Calculated properties

With AM05, we obtain for Ga2CuRh2MnTi2 [P-4m2, #115] a cell volume V (8 atoms) of 106.6 Å³.
Calculations on AgAsN2 [I-42d, #122] with optB88-vdW yield a unit cell volume (16 atoms) of 215.2 Å³ and a volume per atom of 13.45 Å³.
With vdW-DF2, we obtain for chiolite (Al3Na5F14) a unit-cell volume (Z = 2) of 533.3 Å³ and a volume per atom of 12.12 Å³.
Calculations on ScAuGa [C2/m] with DFT (r2SCAN) yield a volume of the unit cell (Z = 4) of 220.9 Å³ and a volume per atom of 18.41 Å³.
Calculations on cadmium titanium tin oxide (Cd2TiSnO6) [R3, #146] with MACE-MPA-0+D3(BJ) (machine-learned potential) yield a unit cell volume (hexagonal axes, 30 atoms) of 378.6 Å³.
Calculations on AuCu [R-3m] with DFT (r2SCAN) yield a conventional cell volume (hexagonal axes, Z = 3) of 89.31 Å³.
With MACE-MPA-0 (machine-learned potential), we obtain for niobium vanadium sulfide (Nb3V3S8) [Pm, #6] a volume of the unit cell of 255.8 Å³ and a number of atoms in the cell of 14.
With DFT (r2SCAN), we obtain for intermetallic CaMg5Ag2 [Immm, #71] a unit-cell volume of 367.4 Å³ and a number of formula units Z of 2.